Computed values

Within HSE06+D3, Sn$_4$GeTe$_4$Se (space group R3m, No. 160) is found to have a volume of the conventional unit cell (hexagonal axes) of 865.5 Å³ and a number of formula units Z of 3.
Within DFT (PBEsol), Hf$_4$SiN$_3$ (space group P6$_3$/mmc, No. 194) is found to have a volume of the conventional unit cell of 207.4 Å³ and a number of atoms in the cell of 16.
SrBeSi$_2$As$_4$ (space group I$\bar{4}$, No. 82) was studied in PET-MAD-S 1.6 (machine-learned potential), where its conventional cell volume equals 370.6 Å³ and its number of formula units Z equals 2.
Ca$_3$In$_2$N$_4$ (space group Pnnm, No. 58) was studied in DFT (r2SCAN), where its unit cell volume (18 atoms) equals 277.0 Å³ and its volume per atom equals 15.39 Å³.
indium monotelluride (InTe) (space group Fm$\bar{3}$m, No. 225) was studied in DFT (r2SCAN), where its unit-cell volume equals 242.0 Å³ and its number of formula units Z equals 4.
Na$_2$Ni$_2$B$_{12}$O$_{21}$ (space group C2/c, No. 15) was studied in DFT (r2SCAN), where its unit cell volume equals 1444 Å³, its number of atoms in the cell equals 148 and its volume per atom equals 9.760 Å³.
CaTiO3 (space group R-3) was studied in rigid-ion Morse (force field), where its cell volume V (hexagonal axes, Z = 6) equals 370.7 Å³.
Au6GeSO8 (space group I41/amd) was studied in DFT (r2SCAN), where its unit cell volume (Z = 4) equals 899.8 Å³.
Within PET-OMat-S (machine-learned potential), Cu$_6$SeS$_5$ (space group P3m1, No. 156) is found to have a unit cell volume of 210.8 Å³ and a number of atoms in the cell of 12.
CoNiGe2 (space group Pmc21) was studied in PET-OMat-S (machine-learned potential), where its unit cell volume equals 107.4 Å³ and its number of atoms in the cell equals 8.
Within DFT (r2SCAN), Ce$_3$Bi$_2$S (space group P$\bar{3}$m1, No. 164) is found to have a unit-cell volume of 187.4 Å³ and a number of atoms in the cell of 6.
ZnZr2Ti (space group P4/mmm) was studied in OFR2, where its conventional cell volume (4 atoms) equals 76.43 Å³.